Simulation summary

IrGeAs (Pmn21) was studied in r2SCAN+rVV10, where its volume of the unit cell equals 101.4 Å³ and its number of atoms in the cell equals 6. Within HISS, WCo4Al5 (P4/mmm) (remark: doubtful) is found to have a volume of the unit cell of 122.3 Å³, a number of formula units Z of 1 and a volume per atom of 12.23 Å³. Within r2SCAN, SrB4Se7 (Pmn21) is found to have a volume of the unit cell of 464.2 Å³, a number of atoms in the cell of 24 and a volume per atom of 19.34 Å³. Within r2SCAN, Sr29La2O32 (Cmmm) is found to have a volume of the unit cell (Z = 2) of 2200 Å³. CaBeSe2 (I-42d) was studied in BEEF-vdW, where its volume of the unit cell equals 366.0 Å³ and its number of formula units Z equals 4. Within PBEsol, V5GeSi2 (I4/mcm) is found to have a volume of the unit cell of 417.9 Å³, a number of formula units Z of 4 and a volume per atom of 13.06 Å³. ZrRh5Zn2 (I4/mmm) was studied in r2SCAN, where its volume of the unit cell (16 atoms) equals 228.6 Å³. Within r2SCAN, Y2PdZn (P4/mmm) is found to have a volume of the unit cell of 88.08 Å³ and a number of formula units Z of 1. CaRuGe (P4/nmm) was studied in PBEsol, where its volume of the unit cell (6 atoms) equals 121.2 Å³. In6MnSi2O9 (Fm-3m) was studied in PBE+U, where its volume of the unit cell equals 1058 Å³, its number of atoms in the cell equals 72 and its volume per atom equals 14.69 Å³. Within PBE, BaSnHf2O6 (Pmm2) is found to have a volume of the unit cell (Z = 1) of 146.5 Å³. Within r2SCAN, Ga2AlP2As (P-3m1) is found to have a volume of the unit cell (6 atoms) of 103.7 Å³. Within HSE12s, La2IrRh2Hg (C2/m) is found to have a volume of the unit cell (Z = 2) of 239.9 Å³. Cu3Ni (Pm-3m) was studied in EAM (force field), where its volume of the unit cell equals 46.44 Å³, its number of atoms in the cell equals 4 and its volume per atom equals 11.61 Å³. Within PBEsol, SnPbGe2 (Pmc21) is found to have a volume of the unit cell of 238.5 Å³ and a number of atoms in the cell of 8. Within MACE-MPA-0 (machine-learned potential), ordered In0.5Ga0.5AlO3 (Cm) is found to have a volume of the unit cell of 223.4 Å³, a number of atoms in the cell of 20 and a volume per atom of 11.17 Å³.